| Compound | Symmetry | Functional | Remark | Energy of mixing from HfTaSi and HfWSi in the P4/nmm structure [meV/atom] |
|---|---|---|---|---|
| Hf4TaW3Si4 | I-42m | PET-OMat-S (machine-learned potential) | doubtful: the cell and its end members may not have kept one structure | -13.80 |